{"compound": "triclinic AlInCu2OSe3", "space_group": "#1", "method": "GGA-PBEsol", "remark": "without LO-TO splitting", "highest phonon wavenumber at q = 0 (without LO–TO splitting) [1/cm]": 643}
{"compound": "tetragonal MoW4Ge3", "space_group": "#140", "method": "GGA-PBEsol", "remark": "without LO-TO splitting", "highest phonon wavenumber at q = 0 (without LO–TO splitting) [1/cm]": 332}